Formula & Space group & Case & Functional & ΔH_f [eV/atom] \\
\hline
ZrSiSSe (Se content 50%) & P4/nmm & configurationally random alloy & r2SCAN & -1.27 \\